Computed values

Crystal & Space group & Case & observed & Method & Calculated electronic band gap [eV] \\
\hline
TiMn3RuP4 & P-1 & - & - & r2SCAN+rVV10 & 0.00 \\
Y3Si6N11 & P4bm & - & - & r2SCAN & 3.50 \\
Mn2B & I4/mcm & -1.5% uniaxial strain parallel to [100] & unstrained Mn2B (phase not stated): band gap = 0 eV (a metal, no gap) & r2SCAN & 0.00 \\
ZrNi2Si2 & I4/mmm & +0.75% uniaxial strain parallel to [001] & - & r2SCAN+rVV10 & 0.00 \\